Calculated properties

monoclinic AsCuO4Tl2 in P21/c; r2SCAN; avg. Bader charge (Tl) 0.74 e; avg. Bader charge (Cu) 0.67 e; avg. Bader charge (As) 2.75 e; avg. Bader charge (O) -1.22 e